Computed values

half-Heusler MgPtSn was studied in MS1, where its unit cell volume equals 247.5 Å³, its number of atoms in the cell equals 12 and its volume per atom equals 20.63 Å³.